DFT results

crystal, space group, case, theory, result, experiment
orthorhombic calcium manganite, -, evaluated at temperature T = 600 K, r2SCAN+U, lattice thermal conductivity 4.5 W/(m·K); κ_L (isotopically pure) 4.6 W/(m·K); lattice contribution to the thermal conductivity with 100 nm grains 3.8 W/(m·K); thermal diffusivity due to phonons 1.2 mm²/s; constant-volume heat capacity 3.73 MJ/(m³ K); heat-capacity-weighted anharmonic phonon linewidth as a percentage of frequency 3.9, -
Sr2Al2GeO7, P21, at 300 K, r²SCAN, lattice thermal conductivity 3.5 W/(m·K); κ_L (isotopically pure) 3.5 W/(m·K); lattice contribution to the thermal conductivity with 100 nm grains 2.2 W/(m·K); thermal diffusivity due to phonons 1.6 mm²/s; constant-volume heat capacity 2.15 MJ/(m³ K); heat-capacity-weighted anharmonic phonon linewidth as a percentage of frequency 2.0, -
MgB12C2, Imma, at 300 K, r²SCAN, κ_L along a 45 W/(m·K); b-axis lattice thermal conductivity 25 W/(m·K); κ_L along c 47 W/(m·K), -
strontium thiogallate (SrGa2S4), Cccm, evaluated at temperature T = 300 K, r²SCAN, lattice thermal conductivity 3.8 W/(m·K); κ_L (isotopically pure) 3.9 W/(m·K); lattice contribution to the thermal conductivity with 100 nm grains 2.6 W/(m·K); thermal diffusivity due to phonons 2.4 mm²/s; constant-volume heat capacity 1.57 MJ/(m³ K); heat-capacity-weighted anharmonic phonon linewidth as a percentage of frequency 2.2, -
BaSi(PO4)2, C2/m, evaluated at temperature T = 300 K, r²SCAN, κ_L along a 4.7 W/(m·K); b-axis lattice thermal conductivity 8.0 W/(m·K); κ_L along c 3.0 W/(m·K), -
rutile magnesium fluoride, P4_2/mnm, evaluated at temperature T = 300 K, r²SCAN, κ_L along a 19 W/(m·K); b-axis lattice thermal conductivity 19 W/(m·K); κ_L along c 30 W/(m·K), "thermal conductivity 21 W/(m K) (single crystal, in the basal plane), thermal conductivity 0.21 W/(cm K) (single crystal, along c, at 273 or 293 K)"
ZnCoP2O7, P21/c, at 300 K, r2SCAN+U, lattice thermal conductivity 3.1 W/(m·K); κ_L (isotopically pure) 3.1 W/(m·K); lattice contribution to the thermal conductivity with 100 nm grains 2.4 W/(m·K); thermal diffusivity due to phonons 1.2 mm²/s; constant-volume heat capacity 2.49 MJ/(m³ K); heat-capacity-weighted anharmonic phonon linewidth as a percentage of frequency 2.5, -
Rb2MgFeH6, P-3m1, at 300 K, r²SCAN, lattice thermal conductivity 7.7 W/(m·K); κ_L (isotopically pure) 8.8 W/(m·K); lattice contribution to the thermal conductivity with 100 nm grains 5.9 W/(m·K); thermal diffusivity due to phonons 5.3 mm²/s; constant-volume heat capacity 1.45 MJ/(m³ K), -
CrPTeS3, C2/m, evaluated at temperature T = 600 K, r2SCAN+rVV10, lattice thermal conductivity 2.4 W/(m·K); κ_L (isotopically pure) 2.4 W/(m·K); lattice contribution to the thermal conductivity with 100 nm grains 1.7 W/(m·K); thermal diffusivity due to phonons 1.4 mm²/s; constant-volume heat capacity 1.71 MJ/(m³ K); heat-capacity-weighted anharmonic phonon linewidth as a percentage of frequency 2.4, -
Ba3AgBiO6, R-3c, evaluated at temperature T = 300 K, r²SCAN, lattice thermal conductivity 1.5 W/(m·K); κ_L (isotopically pure) 1.5 W/(m·K); lattice contribution to the thermal conductivity with 100 nm grains 1.2 W/(m·K); thermal diffusivity due to phonons 0.70 mm²/s; constant-volume heat capacity 2.09 MJ/(m³ K); heat-capacity-weighted anharmonic phonon linewidth as a percentage of frequency 5.9, -
K2LiTiAs2, Ibam, evaluated at temperature T = 300 K, r2SCAN+rVV10, lattice thermal conductivity 3.4 W/(m·K); κ_L (isotopically pure) 3.5 W/(m·K); lattice contribution to the thermal conductivity with 100 nm grains 2.6 W/(m·K); thermal diffusivity due to phonons 2.2 mm²/s; constant-volume heat capacity 1.54 MJ/(m³ K); heat-capacity-weighted anharmonic phonon linewidth as a percentage of frequency 1.2, -
ZnNi2IrO6, R3, evaluated at temperature T = 300 K, r2SCAN+U, κ_L along a 7.4 W/(m·K); b-axis lattice thermal conductivity 7.4 W/(m·K); κ_L along c 7.3 W/(m·K), -
La6WO12, R-3, evaluated at temperature T = 600 K, r²SCAN, κ_L along a 1.9 W/(m·K); b-axis lattice thermal conductivity 1.9 W/(m·K); κ_L along c 2.2 W/(m·K), -
Mg2Ga2S5, P-3m1, at 300 K, r2SCAN+rVV10, κ_L along a 14 W/(m·K); b-axis lattice thermal conductivity 14 W/(m·K); κ_L along c 1.5 W/(m·K), -
GaAs, P42/mnm, at 600 K, r2SCAN+rVV10, κ_L along a 8.3 W/(m·K); b-axis lattice thermal conductivity 8.3 W/(m·K); κ_L along c 13 W/(m·K), -
Sr2Zn2O2SeS, P3m1, evaluated at temperature T = 300 K, r²SCAN, κ_L along a 5.2 W/(m·K); b-axis lattice thermal conductivity 5.2 W/(m·K); κ_L along c 3.1 W/(m·K), -
lithium niobite (LiNbO2), R3m, evaluated at temperature T = 600 K, r²SCAN, lattice thermal conductivity 8.5 W/(m·K); κ_L (isotopically pure) 8.5 W/(m·K); lattice contribution to the thermal conductivity with 100 nm grains 7.1 W/(m·K); thermal diffusivity due to phonons 2.1 mm²/s; constant-volume heat capacity 3.98 MJ/(m³ K); heat-capacity-weighted anharmonic phonon linewidth as a percentage of frequency 5.7, -
Na3MoO3F3, R3, evaluated at temperature T = 300 K, r²SCAN, κ_L along a 2.2 W/(m·K); b-axis lattice thermal conductivity 2.2 W/(m·K); κ_L along c 1.8 W/(m·K), -
La2NTeF, I-4m2, at 600 K, r²SCAN, lattice thermal conductivity 1.9 W/(m·K); κ_L (isotopically pure) 1.9 W/(m·K); lattice contribution to the thermal conductivity with 100 nm grains 1.7 W/(m·K); thermal diffusivity due to phonons 1.1 mm²/s; constant-volume heat capacity 1.76 MJ/(m³ K); heat-capacity-weighted anharmonic phonon linewidth as a percentage of frequency 5.3, -
Na5MnO4, Pmn2_1, evaluated at temperature T = 300 K, r2SCAN+U, lattice thermal conductivity 2.1 W/(m·K); κ_L (isotopically pure) 2.1 W/(m·K); lattice contribution to the thermal conductivity with 100 nm grains 1.7 W/(m·K); thermal diffusivity due to phonons 0.79 mm²/s; constant-volume heat capacity 2.64 MJ/(m³ K); heat-capacity-weighted anharmonic phonon linewidth as a percentage of frequency 4.8, -
GeO2, I-42d, at 600 K, r²SCAN, κ_L along a 4.4 W/(m·K); b-axis lattice thermal conductivity 4.4 W/(m·K); κ_L along c 3.0 W/(m·K), -
CaYAgSe3, P2_1/m, evaluated at temperature T = 300 K, r2SCAN+rVV10, lattice thermal conductivity 1.4 W/(m·K); κ_L (isotopically pure) 1.4 W/(m·K); lattice contribution to the thermal conductivity with 100 nm grains 1.1 W/(m·K); thermal diffusivity due to phonons 0.86 mm²/s; constant-volume heat capacity 1.63 MJ/(m³ K); heat-capacity-weighted anharmonic phonon linewidth as a percentage of frequency 3.7, -
ScWMoO6, P-31c, evaluated at temperature T = 300 K, r2SCAN+U, κ_L along a 12 W/(m·K); b-axis lattice thermal conductivity 12 W/(m·K); κ_L along c 11 W/(m·K), -
manganese aluminum germanide (MnAlGe), Pnma, evaluated at temperature T = 600 K, r²SCAN, lattice thermal conductivity 1.9 W/(m·K); κ_L (isotopically pure) 2.0 W/(m·K); lattice contribution to the thermal conductivity with 100 nm grains 1.7 W/(m·K); thermal diffusivity due to phonons 0.69 mm²/s; constant-volume heat capacity 2.80 MJ/(m³ K); heat-capacity-weighted anharmonic phonon linewidth as a percentage of frequency 4.7, -